Computed values

| Crystal | Symmetry | Method | Mean atomic volume [Å³/atom] |
|---|---|---|---|
| PbMnCl5 (lead manganese chloride) | C2/c, #15 | r2SCAN+U+rVV10 | 26.4 |